DFT results

Compound; Symmetry; Case; Theory; Remark; net magnetic moment μ [μ_B/atom]
CuMn2Hf3; P4/mmm, No. 123; -; DFT (r2SCAN); -; 0.75
Rh3Cr; Pm-3m, No. 221; +1.2% strain applied along the [111] axis; DFT (r2SCAN); -; 0.43
Fe4TaZr3; P4/mmm, No. 123; -; DFT (r2SCAN); -; 0.00
ZnBa; Pm-3m, No. 221; -; DFT (r2SCAN); -; 0.00
BaTi2O5; C2; -; r2SCAN+rVV10; -; 0.00
Nb4LiO8; P-1, No. 2; -; DFT (r2SCAN); the magnetic order is undecided; 0.07
CeRaCl4; C2/c, No. 15; -; r2SCAN+U; -; 0.00
cupric selenate; Pnma, No. 62; -; DFT (r2SCAN); -; 0.00
Ga9Ni2Sc3; Immm, No. 71; -; DFT (r2SCAN); -; 0.00
Cs2Np3O14Se2; P-1, No. 2; -; r2SCAN+U; -; 0.05
Hf2TiInB; P4/mmm; -; DFT (r2SCAN); -; 0.00
VBO4; P3121, No. 152; -; DFT (r2SCAN); -; 0.00
KTiI3; P1; -; r2SCAN+U+rVV10; -; 0.00
Ra4ThMo2O12; R-3m; -; DFT (r2SCAN); -; 0.00
ThSiO4; I41/amd; -; hybrid DFT (HSE06); -; 0.00
TcCrSrO6; P312, No. 149; -; DFT (r2SCAN); -; 0.33
NbTl2Br4F2; I4/mmm, No. 139; -; r2SCAN+rVV10; -; 0.00
Th2AlSi2; P4/mbm; -; DFT (r2SCAN); -; 0.00
Pb3Zr5; P63/mcm, No. 193; -; DFT (r2SCAN); -; 0.00
ordered GeSe0.5S0.5; P21/m, No. 11; -; optB86b-vdW; -; 0.00
FeMgO2; Pmmm, No. 47; -; hybrid DFT (HSE06); -; 0.00
Al2VO4; R-3m; -; r2SCAN+U; -; 0.00
Y3O; R-3c, No. 167; -; DFT (r2SCAN); -; 0.00
SnTm2Te; R-3m, No. 166; -; r2SCAN+rVV10; 4f moments left out; 0.00